DFT results

compound  space group  system  functional  result
Cs2TaCl6  Fm-3m  (111) surface, ending in Cs over 3 Cl  r²SCAN+rVV10  surface energy γ 0.20 J/m²
calcium tellurite  P2₁  -  AMSET (on r²SCAN's bands)  μn (photodiode) 1.7 cm²/(V s); mobility μp of holes in the photodiode material 0.7 cm²/(V s)
Mn₃Cm₂Sb₃O₁₄  C2/m  -  r²SCAN+U  calculated minimum direct energy gap 1.36 eV; calculated band-gap energy (incl. SOC) 0.83 eV
Zr₄PdPt  P4/mmm  -  HSE  lowest optical phonon frequency at Γ (imaginary shown as negative) 74.59 cm⁻¹